{"formula": "ScTaRh2", "sg": "P4/mmm", "xc": "r²SCAN", "width of hyperbolic range [eV]": 0.00, "mean interband ε2 from 800 to 2500 nm": 32}
{"formula": "lanthanum rhodium antimonide (La₄RhSb)", "sg": "C2/c, #15", "xc": "r²SCAN", "width of hyperbolic range [eV]": 0.00, "mean interband ε2 from 800 to 2500 nm": 41}
{"formula": "Mo₅Mn intermetallic", "sg": "Cmmm, #65", "xc": "r²SCAN", "width of hyperbolic range [eV]": 0.00, "mean interband ε2 from 800 to 2500 nm": 59}
{"formula": "YbZnIn intermetallic", "sg": "P6₃/mmc, #194", "xc": "r²SCAN", "width of hyperbolic range [eV]": 0.00, "mean interband ε2 from 800 to 2500 nm": 35}
{"formula": "LaPd2Sb", "sg": "R-3m", "xc": "r²SCAN", "width of hyperbolic range [eV]": 0.00, "mean interband ε2 from 800 to 2500 nm": 23}
{"formula": "BaSn2Bi", "sg": "Cmcm", "xc": "r²SCAN+rVV10", "width of hyperbolic range [eV]": 0.00, "mean interband ε2 from 800 to 2500 nm": 44}
{"formula": "Sr2MgAu3Ga4", "sg": "P-4m2", "xc": "r²SCAN", "width of hyperbolic range [eV]": 0.00, "mean interband ε2 from 800 to 2500 nm": 28}
{"formula": "Mg3RhIn2", "sg": "Cmmm", "xc": "r²SCAN", "width of hyperbolic range [eV]": 0.00, "mean interband ε2 from 800 to 2500 nm": 53}
{"formula": "yttrium palladium platinum germanide (Y₂PdPt₃Ge₄)", "sg": "P-4m2, #115", "xc": "r²SCAN", "width of hyperbolic range [eV]": 0.00, "mean interband ε2 from 800 to 2500 nm": 32}
{"formula": "Pr2Pt2In", "sg": "P4/mbm", "xc": "r²SCAN", "width of hyperbolic range [eV]": 0.00, "mean interband ε2 from 800 to 2500 nm": 40}
{"formula": "ScAgSn2", "sg": "P4/mmm", "xc": "r²SCAN", "width of hyperbolic range [eV]": 0.00, "mean interband ε2 from 800 to 2500 nm": 41}
{"formula": "Sr₂PdZn₃ intermetallic", "sg": "Pmm2, #25", "xc": "r²SCAN", "width of hyperbolic range [eV]": 0.00, "mean interband ε2 from 800 to 2500 nm": 26}
{"formula": "praseodymium copper germanide (PrCuGe₂)", "sg": "Cmcm, #63", "xc": "r²SCAN", "width of hyperbolic range [eV]": 0.00, "mean interband ε2 from 800 to 2500 nm": 40}
{"formula": "La₂RuCu₂ intermetallic", "sg": "C2/m, #12", "xc": "r²SCAN", "width of hyperbolic range [eV]": 0.00, "mean interband ε2 from 800 to 2500 nm": 35}
{"formula": "Y2PdPt4Ga3", "sg": "P-4m2", "xc": "r²SCAN", "width of hyperbolic range [eV]": 0.00, "mean interband ε2 from 800 to 2500 nm": 40}
{"formula": "AgInSn intermetallic", "sg": "Ima2, #46", "xc": "r²SCAN", "width of hyperbolic range [eV]": 0.00, "mean interband ε2 from 800 to 2500 nm": 72}
{"formula": "Rh₅Ir intermetallic", "sg": "P4/mmm, #123", "xc": "r²SCAN", "width of hyperbolic range [eV]": 0.00, "mean interband ε2 from 800 to 2500 nm": 61}
{"formula": "SrIn₆Sn₂ intermetallic", "sg": "P-3m1, #164", "xc": "r²SCAN", "width of hyperbolic range [eV]": 0.00, "mean interband ε2 from 800 to 2500 nm": 80}
{"formula": "Sr₆MgAg₅ intermetallic", "sg": "Immm, #71", "xc": "r²SCAN", "width of hyperbolic range [eV]": 0.00, "mean interband ε2 from 800 to 2500 nm": 8.2}
{"formula": "BaLa(BO₃)₂", "sg": "R-3, #148", "xc": "r²SCAN", "width of hyperbolic range [eV]": 0.02, "mean interband ε2 from 800 to 2500 nm": 1.9}
{"formula": "YPd₂In₇ intermetallic", "sg": "I4/mmm, #139", "xc": "r²SCAN", "width of hyperbolic range [eV]": 0.00, "mean interband ε2 from 800 to 2500 nm": 40}
{"formula": "Mn2Ge", "sg": "P-62m", "xc": "r²SCAN", "width of hyperbolic range [eV]": 0.00, "mean interband ε2 from 800 to 2500 nm": 31}
{"formula": "Sc₃PtAg₂ intermetallic", "sg": "P4/mmm, #123", "xc": "r²SCAN", "width of hyperbolic range [eV]": 0.00, "mean interband ε2 from 800 to 2500 nm": 15}
{"formula": "ZrCoAl4", "sg": "Pmma", "xc": "r²SCAN", "width of hyperbolic range [eV]": 0.00, "mean interband ε2 from 800 to 2500 nm": 35}